Q: What does DFT (r2SCAN) give for La7Mg (Fm-3m)?
A: The EFG tensor eigenvalue Vzz for Mg is 0.00 ×10²¹ V/m².

Task: estimate the DFT (r2SCAN) result for full-Heusler Co2HfSn.
Answer: mean vibrational wavenumber of the Co sublattice 187 1/cm, mean vibrational wavenumber of the Hf sublattice 134 1/cm and mean vibrational wavenumber of the Sn sublattice 156 1/cm

Task: estimate the DFT (r2SCAN) result for FeOTe (Pmma).
Answer: average on-site plus induced spin moment μs per Fe 4.18 μ_B

Task: estimate the DFT (r2SCAN) result for Sc4Mg3In (R-3m) (remark: metallic, and in good metals electrons carry most of the heat).
Answer: B/G ratio 1.62, compressional wave velocity 5.61 km s⁻¹, transverse sound velocity 3.27 km s⁻¹, average speed of sound 3.62 km s⁻¹, Debye temperature TD 380 K and κph,min 0.84 W/mK

Task: estimate the hybrid DFT (HSE06) result for Na3Cu2FeO6 (C2/m) (temperature: 300) (remark: without scattering by spins, k-mesh untested).
Answer: lattice thermal conductivity along the most conductive direction at 300 K from the Boltzmann transport equation with HSE06 15.78 W/mK, isotropic average of κl at 300 K in the absence of isotopic disorder (HSE06 Boltzmann transport calculation) 12.51 W/mK, 300 K lattice thermal conductivity (LTC) along a from the Peierls–Boltzmann equation using HSE06 15.78 W/mK, HSE06 phonon thermal conductivity in the b direction at 300 K from Boltzmann transport theory 13.55 W/mK and component of the lattice thermal conductivity tensor along c at 300 K (DFT-HSE06, BTE) 8.75 W/mK

Task: estimate the DFT (r2SCAN) result for CaIr4Ga6 (I-42m).
Answer: EFG tensor eigenvalue Vzz for Ca 3.97 ×10²¹ V/m², ηQ(Ca) 0.00, Ca quadrupolar coupling constant CQ (absolute value) 3.92 MHz and frequency of the uppermost Ca NQR line 0.840 MHz

Q: What does DFT (r2SCAN) give for HfZr2 (Cmcm)?
A: The Zr quadrupolar coupling constant CQ (absolute value) is 21.7 MHz and the frequency of the uppermost Zr NQR line is 6.48 MHz.

Q: What does DFT (r2SCAN) give for FeSi4P4 (P1)?
A: The maximum longitudinal piezoelectric modulus e is 0.25 C m⁻², the maximum d33 over all directions is 1.4 pC/N, the largest shear piezoelectric modulus d is 2.4 pC/N, the hydrostatic piezoelectric strain coefficient (magnitude) is 1.1 pC/N, the maximum longitudinal g coefficient is 8.5 mV m/N and the square of the maximum thickness-mode electromechanical coupling factor is 0.2 %.

Task: estimate the MACE-MPA-0 (machine-learned potential) result for ZrTaFe2Ir2Ga2 (P-4m2) (remark: without LO-TO splitting).
Answer: ω_max(Γ) 220 1/cm

Q: What does DFT (r2SCAN) give for TiMn2 Laves phase (remark: metallic, and in good metals electrons carry most of the heat)?
A: The B/G ratio is 0.94, the compressional wave velocity is 5.86 km s⁻¹, the transverse sound velocity is 3.89 km s⁻¹, the average speed of sound is 4.25 km s⁻¹, the Debye temperature TD is 523 K and the κph,min is 1.3 W/mK.

Task: estimate the r²SCAN+rVV10 result for AuS (C2/m) (T/K = 600).
Answer: frequency at 50% cumulative lattice thermal conductivity 93 1/cm and frequency at 90% cumulative lattice thermal conductivity 137 1/cm

Task: estimate the PET-OMat-S (machine-learned potential) result for PdPtBr6 (R-3).
Answer: lowest zone-centre optic mode frequency (negative when imaginary) 44.02 1/cm